First-principles data

* LiLa<sub>4</sub>NiO<sub>8</sub> (Cmmm): r²SCAN+U largest spin magnetic moment in an atom-centered sphere 0.89 Bohr magnetons
* VAuGa<sub>2</sub> (P4/mmm): DFT (r2SCAN) largest spin magnetic moment in an atom-centered sphere 1.85 Bohr magnetons
* AcMnIO6 (P312): DFT (r2SCAN) largest spin magnetic moment in an atom-centered sphere 4.18 Bohr magnetons
* KNaFe2Br8 (P-3): r²SCAN+U+rVV10 largest spin magnetic moment in an atom-centered sphere 3.89 Bohr magnetons
* CaRh3Cu2 (P6/mmm): DFT (r2SCAN) largest spin magnetic moment in an atom-centered sphere 0.48 Bohr magnetons
* Pd<sub>3</sub>InO<sub>6</sub> (Cmmm): DFT (r2SCAN) largest spin magnetic moment in an atom-centered sphere 0.22 Bohr magnetons, average spin splitting in the highest 1 eV of occupied states 0.072 eV, mean spin splitting ⟨ΔE<sub>s</sub>⟩ of the empty bands (lowest 1 eV) 0.097 eV, highest degree of spin polarisation of an electric current 36 %
* Ba<sub>2</sub>MnAs<sub>2</sub> (Ibam): r²SCAN+rVV10 largest spin magnetic moment in an atom-centered sphere 4.03 Bohr magnetons
* NiV<sub>2</sub>Te<sub>6</sub> (C2/m): r²SCAN+rVV10 largest spin magnetic moment in an atom-centered sphere 0.82 Bohr magnetons
* Fe<sub>2</sub>Rh<sub>5</sub>Ir<sub>5</sub> (P-1): DFT (r2SCAN) largest spin magnetic moment in an atom-centered sphere 3.25 Bohr magnetons
* CaFeO(AsO<sub>4</sub>) (P2<sub>1</sub>2<sub>1</sub>2<sub>1</sub>): r²SCAN+U largest spin magnetic moment in an atom-centered sphere 3.83 Bohr magnetons, average spin splitting in the highest 1 eV of occupied states 0.012 eV, mean spin splitting ⟨ΔE<sub>s</sub>⟩ of the empty bands (lowest 1 eV) 0.004 eV, E(best non-AM order) − E(best AM order) 5.3 meV per magnetic atom
* Na2Mn(NH2)4 (P21/c): DFT (r2SCAN) largest spin magnetic moment in an atom-centered sphere 3.97 Bohr magnetons, E(best non-AM order) − E(best AM order) -2.5 meV per magnetic atom
* Ni<sub>5</sub>P<sub>6</sub>TeO<sub>24</sub> (R3): r²SCAN+U largest spin magnetic moment in an atom-centered sphere 1.79 Bohr magnetons